At the PBEsol level, CsRbTe (P4/nmm) (+3% biaxial strain in the (001) plane) shows a min. optical phonon freq. at Γ (imag. as negative) of 38.06 cm-1, an ε∞ (isotropic average) of 3.570, a direction-averaged n(0) of 1.889 and a birefringence n∥ − n⊥ relative to the optic axis of -0.011. According to HSE12, PdPtSi2S6 (Cm) has a calculated minimum vertical band gap of 2.984 eV. At the r²SCAN+SOC level, electron transport in kuksite (Pb3Zn3(TeO6)(PO4)2) shows a max. power factor/τ (T = 300 K) of 3.0 ×10¹⁰ W/(m K² s), a max. power factor/τ (T = 600 K) of 8.1 ×10¹⁰ W/(m K² s) and a max. power factor/τ (T = 900 K) of 14 ×10¹⁰ W/(m K² s). At the r²SCAN level, CaNi4Ge (Cmmm) shows a L* of 82, an a* of 0.00, a colour coordinate b* of 6 and a CIELAB chroma of 6. According to mTASK, LiAgTa2S6 (R3) has an electron effective mass m* of 0.51 m0. According to r²SCAN+rVV10, La4Bi3As (Cmmm) has a Re(ε) at 633 nm of 8.4 and an imaginary dielectric function ε2(633 nm) of 8.6. According to r²SCAN, Ba2OS (Pmn21) (remark: signs depend on the cell's orientation) has a nonlinear optical coefficient d33 of -12.9 pm/V, a nonlinear optical coefficient d31 of 4.07 pm/V and a nonlinear optical coefficient d32 of 3.14 pm/V. At the HSE06 level, the monoclinic praseodymium aluminum borate(001) surface (top layer O, then O and Al, from the bulk band edges) (remark: 4f levels left out) shows a surface electron affinity of 1.84 eV. At the r²SCAN+rVV10 level, La3Se2S (I4/mmm) shows a Re(ε) at 633 nm of -2.0 and an imaginary dielectric function ε2(633 nm) of 2.2. At the PBEsol level, TiFeNiSi2 (I-4m2) shows an elastic constant C33 of 340.6 GPa, an elastic constant C44 of 81.34 GPa, a VRH Poisson's ratio of 0.299, a vL (polycrystal) of 7.302 km s⁻¹, an aggregate shear-wave velocity VS of 3.908 km s⁻¹ and a Debye temperature ΘD from the average sound velocity of 557.8 K. According to r²SCAN, Mg4Ag5 (Immm) has an EFG Vzz (Mg) of 0.19 ×10²¹ V/m², an EFG asymmetry parameter η at the Mg site of 0.09, an unsigned quadrupole coupling constant (QCC) of Mg of 0.915 MHz and a highest ν_NQR(Mg) of 0.274 MHz. According to r²SCAN, YbMoO4Cl (P-1) (evaluated at temperature T = 600 K) has a 3rd-order/2nd-order force ratio in percent for thermal displacements with classical statistics of 20, a Γ_4ph as a percentage of Γ_total for heat-carrying phonons of 27 and a coherence contribution to lattice thermal conductivity in percent of 27.